Calculated properties

AgAs2In3Te2 (space group P-4m2, no. 115); r²SCAN+rVV10; field gradient Vzz (Te): -29.9 ×10²¹ V/m²; field gradient's asymmetry (Te): 0.32
YRh2IrC (space group P4/mmm); r2SCAN; field gradient Vzz (Y): 1.89 ×10²¹ V/m²; field gradient's asymmetry (Y): 0.00; field gradient Vzz (C): -1.16 ×10²¹ V/m²; field gradient's asymmetry (C): 0.00
AuZn3Zr (space group P21/m, no. 11); r2SCAN; field gradient Vzz (Zr): 2.66 ×10²¹ V/m²; field gradient's asymmetry (Zr): 0.22; quadrupole coupling size (Zr): 11.3 MHz; highest NQR line (Zr): 3.37 MHz
KPd2Se3 (space group R-3m); r²SCAN+rVV10; field gradient Vzz (K): -1.29 ×10²¹ V/m²; field gradient's asymmetry (K): 0.00; quadrupole coupling size (K): 1.88 MHz; highest NQR line (K): 0.939 MHz; field gradient Vzz (Se): -7.52 ×10²¹ V/m²; field gradient's asymmetry (Se): 0.57
I4RaSr (space group R-3m, no. 166); r²SCAN+rVV10; field gradient Vzz (Ra): -0.92 ×10²¹ V/m²; field gradient's asymmetry (Ra): 0.00; field gradient Vzz (Sr): -0.64 ×10²¹ V/m²; field gradient's asymmetry (Sr): 0.00; quadrupole coupling size (Sr): 4.69 MHz; highest NQR line (Sr): 0.781 MHz
LiAgPuCl6 (space group P-31c); r²SCAN+U; field gradient Vzz (Li): -0.015 ×10²¹ V/m²; field gradient's asymmetry (Li): 0.57; quadrupole coupling size (Li): 0.015 MHz; highest NQR line (Li): 0.008 MHz; field gradient Vzz (Ag): -0.59 ×10²¹ V/m²; field gradient's asymmetry (Ag): 0.23
Li4MnO6Pd (space group C2, no. 5); r²SCAN+U; field gradient Vzz (Mn): -0.53 ×10²¹ V/m²; field gradient's asymmetry (Mn): 0.90; quadrupole coupling size (Mn): 4.26 MHz; highest NQR line (Mn): 1.15 MHz
AlMn8Nb2Ta (space group P3m1, no. 156); r2SCAN; field gradient Vzz (Ta): -7.36 ×10²¹ V/m²; field gradient's asymmetry (Ta): 0.91; quadrupole coupling size (Ta): 565 MHz; highest NQR line (Ta): 110 MHz; field gradient Vzz (Al): 0.88 ×10²¹ V/m²; field gradient's asymmetry (Al): 0.94
Cu2O7Sr2TlY (space group P4/mmm, no. 123); r²SCAN+U; field gradient Vzz (Tl): -55.7 ×10²¹ V/m²; field gradient's asymmetry (Tl): 0.00; field gradient Vzz (Sr): -4.22 ×10²¹ V/m²; field gradient's asymmetry (Sr): 0.00; quadrupole coupling size (Sr): 31.1 MHz; highest NQR line (Sr): 5.19 MHz
Cs2SrNpO6 (space group Fm-3m); r2SCAN; field gradient Vzz (Cs): 0.00 ×10²¹ V/m²; field gradient Vzz (Sr): 0.00 ×10²¹ V/m²; field gradient Vzz (Np): 0.00 ×10²¹ V/m²; field gradient Vzz (O): 4.29 ×10²¹ V/m²; field gradient's asymmetry (O): 0.00; quadrupole coupling size (O): 2.65 MHz
Ag3Zn (space group I4/mmm, no. 139); r2SCAN; field gradient Vzz (Zn): -0.29 ×10²¹ V/m²; field gradient's asymmetry (Zn): 0.00; quadrupole coupling size (Zn): 0.848 MHz; highest NQR line (Zn): 0.254 MHz
YAgIn3 (space group I4mm); r2SCAN; field gradient Vzz (Y): 4.75 ×10²¹ V/m²; field gradient's asymmetry (Y): 0.00; field gradient Vzz (Ag): -2.42 ×10²¹ V/m²; field gradient's asymmetry (Ag): 0.00
Au4LaMgSc2 (space group R-3m, no. 166); r2SCAN; field gradient Vzz (La): -6.21 ×10²¹ V/m²; field gradient's asymmetry (La): 0.00; quadrupole coupling size (La): 30.9 MHz; highest NQR line (La): 6.63 MHz; field gradient Vzz (Sc): 4.31 ×10²¹ V/m²; field gradient's asymmetry (Sc): 0.00
MgSi2 (space group R-3m); r2SCAN; field gradient Vzz (Mg): -0.48 ×10²¹ V/m²; field gradient's asymmetry (Mg): 0.00; quadrupole coupling size (Mg): 2.31 MHz; highest NQR line (Mg): 0.694 MHz; field gradient Vzz (Si): -0.92 ×10²¹ V/m²; field gradient's asymmetry (Si): 0.00
MnAsS (space group Pmn21); r2SCAN; field gradient Vzz (As): 28.9 ×10²¹ V/m²; field gradient's asymmetry (As): 0.04; quadrupole coupling size (As): 217 MHz; highest NQR line (As): 109 MHz; field gradient Vzz (S): 11.9 ×10²¹ V/m²; field gradient's asymmetry (S): 0.22
CaCoGe2Mn (space group I-4m2, no. 119); r2SCAN; field gradient Vzz (Ge): 9.24 ×10²¹ V/m²; field gradient's asymmetry (Ge): 0.76; quadrupole coupling size (Ge): 43.8 MHz; highest NQR line (Ge): 6.95 MHz
GdLi3Sb2 (space group P-3m1, no. 164); r2SCAN; field gradient Vzz (Gd): -2.16 ×10²¹ V/m²; field gradient's asymmetry (Gd): 0.03; quadrupole coupling size (Gd): 66.4 MHz; highest NQR line (Gd): 33.2 MHz; field gradient Vzz (Sb): 1.02 ×10²¹ V/m²; field gradient's asymmetry (Sb): 0.07
C10H10N12NiO2 (space group P21/c, no. 14); r²SCAN+rVV10; field gradient Vzz (Ni): 1.64 ×10²¹ V/m²; field gradient's asymmetry (Ni): 0.61; quadrupole coupling size (Ni): 6.43 MHz; highest NQR line (Ni): 3.41 MHz; field gradient Vzz (O): -12.3 ×10²¹ V/m²; field gradient's asymmetry (O): 0.73
FeIr4Rh (space group Pmmm, no. 47); r2SCAN; field gradient Vzz (Fe): -1.15 ×10²¹ V/m²; field gradient Vzz (Rh): 1.36 ×10²¹ V/m²; field gradient's asymmetry (Rh): 0.77
Au4PdZn3 (space group I4/mmm, no. 139); r2SCAN; field gradient Vzz (Pd): -4.70 ×10²¹ V/m²; field gradient's asymmetry (Pd): 0.00; quadrupole coupling size (Pd): 75.1 MHz; highest NQR line (Pd): 22.5 MHz
C2CuGaTa4 (space group P-6m2, no. 187); r2SCAN; field gradient Vzz (Cu): -7.74 ×10²¹ V/m²; field gradient's asymmetry (Cu): 0.00; quadrupole coupling size (Cu): 41.2 MHz; highest NQR line (Cu): 20.6 MHz; field gradient Vzz (Ga): -13.7 ×10²¹ V/m²; field gradient's asymmetry (Ga): 0.00
mercuric sulfate (space group Pmn21, no. 31); r2SCAN; field gradient Vzz (S): -1.15 ×10²¹ V/m²; quadrupole coupling size (S): 1.94 MHz; highest NQR line (S): 0.970 MHz
Cl6MgSr2 (space group P21/c, no. 14); r²SCAN+rVV10; field gradient Vzz (Sr): -3.06 ×10²¹ V/m²; field gradient's asymmetry (Sr): 0.30; quadrupole coupling size (Sr): 22.6 MHz; highest NQR line (Sr): 3.73 MHz; field gradient Vzz (Mg): 0.66 ×10²¹ V/m²; field gradient's asymmetry (Mg): 0.97
C2CsO6Y (space group C2/c, no. 15); r2SCAN; field gradient Vzz (Cs): -3.98 ×10²¹ V/m²; field gradient's asymmetry (Cs): 0.42; quadrupole coupling size (Cs): 0.330 MHz; highest NQR line (Cs): 0.069 MHz; field gradient Vzz (Y): -7.57 ×10²¹ V/m²; field gradient's asymmetry (Y): 0.44